* Mn2Ga2C in P63/mmc, double counting: fixed, bands: r2scan, kelvin: 600: r2SCAN+DMFT at 600 K with a fixed double counting magnetic-ion contribution to the states at the poorer edge of the DMFT gap (0 if there is no gap or a wide band sets it) 0.00 %
* InRuO4 in P2/c, no. 13, double counting: fixed, bands: r2scan, kelvin: 600: r2SCAN+DMFT at 600 K with a fixed double counting magnetic-ion contribution to the states at the poorer edge of the DMFT gap (0 if there is no gap or a wide band sets it) 0.00 %
* Co3Pt in Pm-3m, no. 221, u: 4.0, double counting: fixed, bands: r2scan, kelvin: 600: r2SCAN+DMFT at 600 K with U = 4 eV and a fixed double counting magnetic-ion contribution to the states at the poorer edge of the DMFT gap (0 if there is no gap or a wide band sets it) 0.00 %
* CoPd5Pb2Bi2Se4 in C2, double counting: fixed, bands: pbesol, kelvin: 600: PBEsol+DMFT at 600 K with a fixed double counting magnetic-ion contribution to the states at the poorer edge of the DMFT gap (0 if there is no gap or a wide band sets it) 0.00 %
* HfTi5C6 in C2/m, no. 12: r2SCAN+DMFT at 600 K with a fixed double counting magnetic-ion contribution to the states at the poorer edge of the DMFT gap (0 if there is no gap or a wide band sets it) 0.00 %
* Hf2NiSi2 in C2/m, no. 12: r2SCAN+DMFT at 600 K with a fixed double counting magnetic-ion contribution to the states at the poorer edge of the DMFT gap (0 if there is no gap or a wide band sets it) 0.00 %
* ScZrTiFe6 in I-4m2, no. 119, u: 6.2, double counting: fixed, bands: r2scan, kelvin: 600: r2SCAN+DMFT at 600 K with U = 6.2 eV and a fixed double counting magnetic-ion contribution to the states at the poorer edge of the DMFT gap (0 if there is no gap or a wide band sets it) 0.00 %
* Fe6InSn in P-6m2, no. 187, double counting: fixed, bands: pbesol, kelvin: 600: PBEsol+DMFT at 600 K with a fixed double counting magnetic-ion contribution to the states at the poorer edge of the DMFT gap (0 if there is no gap or a wide band sets it) 0.00 %, average long-lived magnetic moment of the Fe atoms from DMFT 1.92 Bohr magnetons
* Zr2Fe3Ga in P63/mmc: r2SCAN+DMFT at 600 K with a fixed double counting magnetic-ion contribution to the states at the poorer edge of the DMFT gap (0 if there is no gap or a wide band sets it) 0.00 %, average long-lived magnetic moment of the Fe atoms from DMFT 1.07 Bohr magnetons
* Mg2ScTi3S8 in R-3m, no. 166, double counting: fixed, bands: r2scan, kelvin: 600: r2SCAN+DMFT at 600 K with a fixed double counting magnetic-ion contribution to the states at the poorer edge of the DMFT gap (0 if there is no gap or a wide band sets it) 0.00 %
* johannsenite (CaMnSi2O6), double counting: following, bands: pbesol, kelvin: 600: PBEsol+DMFT at 600 K magnetic-ion contribution to the states at the poorer edge of the DMFT gap (0 if there is no gap or a wide band sets it) 0.00 %
* MnFe2Ga3 in Cmmm, no. 65: PBEsol+DMFT at 600 K with a fixed double counting magnetic-ion contribution to the states at the poorer edge of the DMFT gap (0 if there is no gap or a wide band sets it) 0.00 %
* LiMg2NiO4 in C2/m, no. 12, double counting: following, bands: r2scan, kelvin: 600: r2SCAN+DMFT at 600 K magnetic-ion contribution to the states at the poorer edge of the DMFT gap (0 if there is no gap or a wide band sets it) 49 %
* Ti2FeRh2Sn2 in P-4m2, no. 115, double counting: fixed, bands: pbesol, kelvin: 600: PBEsol+DMFT at 600 K with a fixed double counting magnetic-ion contribution to the states at the poorer edge of the DMFT gap (0 if there is no gap or a wide band sets it) 0.00 %
* TiCo7 in Fm-3m, no. 225, j: 0.1, double counting: fixed, bands: pbesol, kelvin: 600: PBEsol+DMFT at 600 K with J = 0.1 eV and a fixed double counting magnetic-ion contribution to the states at the poorer edge of the DMFT gap (0 if there is no gap or a wide band sets it) 0.00 %
* manganese bismuth telluride (Bi2MnTe4) in R-3m, no. 166, double counting: following, bands: pbesol, kelvin: 600: PBEsol+DMFT at 600 K with no U on the anions magnetic-ion contribution to the states at the poorer edge of the DMFT gap (0 if there is no gap or a wide band sets it) 1 %